Ge7Sb2Se10 [R-3m] | r²SCAN+rVV10 | unit cell volume (hexagonal axes, 114 atoms): 2801 Å³
SrZrN2 [R-3m] | r2SCAN | unit-cell volume (hexagonal axes): 175.0 Å³ | number of atoms in the cell: 12